Computed values

1. TlBaScF6 (space group P312): r²SCAN 6s orbital population per Tl atom (occupied states) 1.9, centre of gravity of the occupied Tl 6s states with respect to the top of the valence band -1.82 eV, 6p orbital population per Tl atom (occupied states) 0.4, centre of gravity of the occupied Tl 6p states with respect to the top of the valence band -2.92 eV, 5p orbital population per Ba atom (occupied states) 5.9, centre of gravity of the occupied Ba 5p states with respect to the top of the valence band -10.09 eV
2. Ti3TeCl7 (space group P3m1): r2SCAN+U+rVV10 3d orbital population per Ti atom (occupied states) 2.5, centre of gravity of the occupied Ti 3d states with respect to the top of the valence band -2.41 eV, 5s orbital population per Te atom (occupied states) 1.8, centre of gravity of the occupied Te 5s states with respect to the top of the valence band -10.14 eV, 5p orbital population per Te atom (occupied states) 4.4, centre of gravity of the occupied Te 5p states with respect to the top of the valence band -1.36 eV
3. MgAuGa3 (space group P21/m): r²SCAN 5d orbital population per Au atom (occupied states) 9.6, mean energy of the filled gold 5d states measured from the Fermi level -5.67 eV, 4s orbital population per Ga atom (occupied states) 1.2, mean energy of the filled gallium 4s states measured from the Fermi level -6.24 eV, 4p orbital population per Ga atom (occupied states) 2.3, mean energy of the filled gallium 4p states measured from the Fermi level -4.08 eV
4. In₂La₂Ge (space group Cmcm, no. 63): r²SCAN 5d orbital population per La atom (occupied states) 2.1, mean energy of the filled lanthanum 5d states measured from the Fermi level -1.70 eV, 4f orbital population per La atom (occupied states) 0.1, mean energy of the filled lanthanum 4f states measured from the Fermi level -1.40 eV, 5s orbital population per In atom (occupied states) 1.0, mean energy of the filled indium 5s states measured from the Fermi level -6.08 eV
5. TaNbPd2 (space group Pmmm): r²SCAN 5d orbital population per Ta atom (occupied states) 3.9, mean energy of the filled tantalum 5d states measured from the Fermi level -2.35 eV, 4d orbital population per Nb atom (occupied states) 4.2, mean energy of the filled niobium 4d states measured from the Fermi level -2.23 eV, 4d orbital population per Pd atom (occupied states) 9.1, mean energy of the filled palladium 4d states measured from the Fermi level -3.81 eV
6. Sr₃P₃N₇ (space group P2/c, no. 13): r²SCAN 3p orbital population per P atom (occupied states) 1.4, centre of gravity of the occupied P 3p states with respect to the top of the valence band -6.64 eV, 2p orbital population per N atom (occupied states) 4.5, centre of gravity of the occupied N 2p states with respect to the top of the valence band -3.06 eV
7. Ga₈Pd₂Ni₃ (space group Cmmm, no. 65): r²SCAN 3d orbital population per Ni atom (occupied states) 8.9, mean energy of the filled nickel 3d states measured from the Fermi level -2.34 eV, 4d orbital population per Pd atom (occupied states) 9.2, mean energy of the filled palladium 4d states measured from the Fermi level -4.06 eV, 4s orbital population per Ga atom (occupied states) 1.1, mean energy of the filled gallium 4s states measured from the Fermi level -7.11 eV
8. Fe₂AgCsBr₈ (space group P-3, no. 147): r2SCAN+U+rVV10 5p orbital population per Cs atom (occupied states) 6.0, centre of gravity of the occupied Cs 5p states with respect to the top of the valence band -7.06 eV, 4d orbital population per Ag atom (occupied states) 9.9, centre of gravity of the occupied Ag 4d states with respect to the top of the valence band -2.08 eV, 3d orbital population per Fe atom (occupied states) 5.9, centre of gravity of the occupied Fe 3d states with respect to the top of the valence band -5.80 eV